Calculated properties

When Cu2CoCl4 (space group I-42m, no. 121) is calculated with r²SCAN+U, the nearest-neighbour bond length d(Co–Cl) is 2.29 angstrom and the nearest-neighbour bond length d(Cu–Cl) is 2.31 angstrom.

We ran DFT-r2SCAN on Sr6PtAg2N (space group P21/c) and found that its nearest-neighbour bond length d(Sr–N) is 2.63 angstrom, its nearest-neighbour bond length d(Sr–Pt) is 2.99 angstrom and its nearest-neighbour bond length d(Sr–Ag) is 3.28 angstrom.

When Mn5Si3O12 (space group I41/a) is calculated with r²SCAN+U, the nearest-neighbour bond length d(Si–O) is 1.63 angstrom and the nearest-neighbour bond length d(Mn–O) is 1.89 angstrom.

When MnSnSb (space group Fmmm, no. 69) is calculated with DFT-r2SCAN, the nearest-neighbour bond length d(Mn–Sb) is 2.86 angstrom and the nearest-neighbour bond length d(Mn–Sn) is 2.94 angstrom.

When Sr2MnO3Cl (space group P4/nmm, no. 129) is calculated with r²SCAN+U, the nearest-neighbour bond length d(Mn–O) is 1.96 angstrom, the nearest-neighbour bond length d(Sr–O) is 2.44 angstrom and the nearest-neighbour bond length d(Sr–Cl) is 2.99 angstrom.

We ran DFT-r2SCAN on CrP2 (space group C2/m, no. 12) and found that its nearest-neighbour P–P distance is 2.18 angstrom and its nearest-neighbour bond length d(Cr–P) is 2.33 angstrom.

When Fe5Pt6Ge (space group Immm) is calculated with DFT-r2SCAN, the nearest-neighbour bond length d(Fe–Pt) is 2.59 angstrom, the nearest-neighbour bond length d(Pt–Ge) is 2.64 angstrom and the nearest-neighbour Fe–Fe distance is 2.67 angstrom.

When CoPdPt2 (space group R-3m, no. 166) is calculated with DFT-r2SCAN, the nearest-neighbour bond length d(Co–Pt) is 2.61 angstrom and the nearest-neighbour Pd–Pd distance is 2.73 angstrom.